Simulation summary

1. SnSi3 [Fmm2]: PBE volume of the unit cell (16 atoms) 404.0 Å³
2. NbZrN2 [P3m1, #156]: PBE volume of the unit cell 57.22 Å³, number of atoms in the cell 4, volume per atom 14.30 Å³